Calculated properties

compound  method  v_L (polycrystal) [km s⁻¹]  polycrystalline transverse sound velocity [km s⁻¹]  Debye temperature θ_D calculated from elastic constants [K]
B3 MgS  r2SCAN, from the elastic constants  6.57  3.20  373